Cu$_2$ReCl$_6$ (P$\bar{3}$) was studied in HSE, where its calculated band gap E$_g$ equals 2.18 eV.
Pb$_4$MgSe$_2$Te$_3$ (R3m) was studied in MACE-MPA-0 (machine-learned potential), where its lowest Γ-point phonon frequency excluding acoustic modes (imaginary reported as negative) equals 27.81 cm-1.
Within PET-OMat-S (machine-learned potential), Ti$_4$Ag$_3$ (I4/mmm) is found to have a cell volume per atom of 17.4 Å³/atom.
Within r²SCAN, In3Sn (C2/m) is found to have an electric field gradient V$_{zz}$ at Sn of 3.05 ×10²¹ V/m² and a η of the EFG at Sn of 0.22.
Within r²SCAN, Ta$_2$FePtSn$_2$ (I$\bar{4}$2d) is found to have a conduction-band density-of-states effective mass of 0.78 m_e, a conduction-band effective DOS at 300 K of 1.7e+19 per cm³, an energy offset of the second conduction band from the first of 0.00 eV, an effective mass of a hole (m*$_h$) of 1.6 m_e, a m$_{dh}$* of 4.6 m_e and an effective density of states at the valence band edge at 300 K of 2.5e+20 per cm³.
CrTi$_6$O$_{12}$ (P$\bar{1}$) was studied in r²SCAN+U, where its rms displacement of Cr along the a axis at 298 K equals 0.054 Å, its rms vibrational amplitude of Cr in the b direction at 298 K equals 0.057 Å, its rms displacement of Cr along c at 298 K equals 0.056 Å, its rms displacement of Ti along the a axis at 298 K equals 0.068 Å, its rms vibrational amplitude of Ti in the b direction at 298 K equals 0.068 Å and its rms displacement of Ti along c at 298 K equals 0.064 Å.
HfTiGe (I4/mmm) was studied in r²SCAN, where its 5d-projected local density of states at the Fermi level per eV per hafnium atom equals 0.61, its 3d-projected local density of states at the Fermi level per eV per titanium atom equals 0.76, its 4s-projected local density of states at the Fermi level per eV per germanium atom equals 0.007 and its 4p-projected local density of states at the Fermi level per eV per germanium atom equals 0.10.
Within r²SCAN, LaAg$_5$S$_4$ (C2/m) is found to have a cell parameter a of 8.166 Å, a length of lattice vector b of 14.09 Å, a c of 4.259 Å, a mass per unit volume of 6.034 g cm⁻³, an average nearest-neighbour interatomic distance of 2.548 Å and an angle β between the conventional lattice vectors a and c of 115.1 °.
hexagonal Co (0001) on top of InN (0001)A was studied in r²SCAN+rVV10, where its shortest nearest-neighbour distance across the interface equals 1.83 Å and its dipole potential step across the interface equals 0.298 eV.
KBaB$_5$O$_9$ (P2$_1$/c) was studied in r²SCAN, where its elastic stiffness constant C$_{11}$ equals 139 GPa, its elastic stiffness constant C$_{12}$ equals 27.1 GPa, its elastic stiffness constant C$_{13}$ equals 15.2 GPa, its elastic stiffness constant C$_{22}$ equals 67.1 GPa, its elastic stiffness constant C$_{23}$ equals 23.9 GPa and its elastic stiffness constant C$_{33}$ equals 36.9 GPa.
Within r²SCAN+U, Tl$_3$CdNp$_2$O$_9$ (P$\bar{3}$m1) is found to have a net magnetization of 0.00 μ_B/atom.
Within r²SCAN+rVV10, Sr$_3$Ti$_2$O$_7$ (001) on top of Ge (100) is found to have a shortest nearest-neighbour distance across the interface of 1.95 Å and a dipole potential step across the interface of -3.32 eV.
Within SevenNet-l3i5 (machine-learned potential), Pt$_3$Hg$_2$ (P$\bar{3}$m1) is found to have a cell volume per atom of 17.9 Å³/atom.
I(Te) in SbSiTe3 (R-3) (at the allowed chemical potentials that minimize its formation energy) was studied in r²SCAN+rVV10 with HSE06 band edges, where its E$_{form}$ at the VBM (q = +1) equals 0.84 eV and its E$_{form}$ at the VBM (q = -1) equals 2.51 eV.
Within r²SCAN+rVV10, Rb$_2$S$_5$ (001) on top of trigonal La$_2$O$_3$ (0001) is found to have an ideal work of separation of 0.40 J m-2, a shortest nearest-neighbour distance across the interface of 2.76 Å and a dipole potential step across the interface of -0.59 eV.
ordered In$_{0.2}$Ga$_{0.8}$P$_{0.8}$Sb$_{0.2}$ (Cm) (on the lattice of InGa4As4Sb) was studied in HSE, where its calculated smallest valence-to-conduction band gap at the same k-point equals 0.832 eV.
ScTaMn4 (R3m) was studied in r²SCAN, where its shear elastic modulus equals 88 GPa.
Within GGA-PBEsol, tau4-FeAl$_3$Si$_2$ (Pbcn) is found to have a net magnetization of 0.00 μ_B/atom.
Within r²SCAN, Cu$_2$TiSn (P4/mmm) is found to have a calculated band gap E$_g$ of 0.00 eV.
Within r²SCAN+rVV10, R-3m NaScO2(0001) on F-43m GaAs(110) is found to have an ideal work of separation of 0.344 J m-2, a shortest nearest-neighbour distance across the interface of 2.87 Å and a dipole potential step across the interface of -1.57 eV.
Within GGA-PBEsol, LaZrCo$_2$ (P4/mmm) is found to have a lowest Γ-point phonon frequency excluding acoustic modes (imaginary reported as negative) of 49.87 cm-1.
MgV$_4$O$_{10}$ (P$\bar{1}$) was studied in r²SCAN+U, where its Néel temperature T$_N$ equals 11 K, its magnetic ordering temperature in the mean-field approximation equals 18 K, its T$_{CW}$ equals 7.0 K, its magnon bandwidth equals 14 meV, its fastest spin-wave speed equals 2.8 km/s and its slowest magnon speed equals 1.3 km/s.
Within r²SCAN, Y$_2$SCl$_4$ (C2/c) is found to have an electric field gradient V$_{zz}$ at Y of 5.18 ×10²¹ V/m², a η of the EFG at Y of 0.96, an electric field gradient V$_{zz}$ at S of 1.78 ×10²¹ V/m², a η of the EFG at S of 0.03, a S quadrupolar coupling magnitude of 2.99 MHz and a S NQR frequency ν$_{NQR}$ (highest line) of 1.50 MHz.
An oxygen vacancy (V$_{O}$) in Ni$_2$Sc$_2$O$_7$ (Fd$\bar{3}$m) (site 48f at 0.34 0.12 0.12) was studied in r²SCAN with HSE06 band edges, where its emission bandwidth at 300 K for electron capture by a center of charge +2 equals 0.26 eV.
K$_4$PdO$_4$ (I4/m) was studied in r²SCAN, where its per-atom electron population of the occupied K(3p) states equals 5.9, its occupied K 3p band center relative to the Fermi level equals -13.18 eV, its per-atom electron population of the occupied Pd(4d) states equals 8.0, its occupied Pd 4d band center relative to the Fermi level equals -3.96 eV, its per-atom electron population of the occupied O(2p) states equals 5.0 and its occupied O 2p band center relative to the Fermi level equals -2.06 eV.
Within r²SCAN+rVV10, MgPd (110) on top of Al (110), fit 3 is found to have an ideal work of separation of 2.27 J m-2, a shortest nearest-neighbour distance across the interface of 2.42 Å and a contact potential V$_c$ of 0.0229 eV.
CoAu$_3$In$_4$ (P$\bar{3}$m1) was studied in r²SCAN, where its cell volume per atom equals 21.0 Å³/atom.
A carbon atom occupying an oxygen lattice site (C$_{O}$) in rhombohedral dysprosium oxyfluoride (in the growth that favours it most) was studied in r²SCAN with HSE06 band edges (remark: further charges may be stable), where its defect formation energy at mid-gap equals 4.02 eV.
the cuprite cuprous oxide (110) surface (terminated by a half-occupied layer of Cu, with CuO beneath) was studied in r²SCAN, where its calculated surface gap equals 0.63 eV.
C$_6$H$_{14}$Cl$_3$N$_2$NaO$_8$ (P$\bar{1}$) was studied in r²SCAN+rVV10, where its elastic stiffness constant C$_{44}$ equals 7.6 GPa, its elastic stiffness constant C$_{55}$ equals 2.4 GPa, its elastic stiffness constant C$_{66}$ equals 3.2 GPa, its elastic stiffness constant C$_{14}$ equals -1.7 GPa, its elastic stiffness constant C$_{15}$ equals -0.7 GPa and its elastic stiffness constant C$_{16}$ equals -1.8 GPa.
sodium tetrachlorocobaltate (Pnma) was studied in r²SCAN+U, where its electron m* (∥ c) equals 5.3 m_e.
Within r²SCAN+U, CoFeAlO$_4$ (P4$_1$22) is found to have an rms displacement of O along c at 298 K of 0.067 Å and a root-mean-square displacement of oxygen perpendicular to the c axis at 298 K of 0.066 Å.